{"compound": "Sn2SiS6", "space_group": "C2/c, No. 15", "method": "derived from AMSET without the carriers' screening of phonons (r²SCAN's bands fitted to HSE06's, with spin-orbit coupling), and from the phonons' Boltzmann equation (r²SCAN+rVV10)", "maximum p-type thermoelectric figure of merit at 600 K (κ_L scaled from 300 K)": 0.223}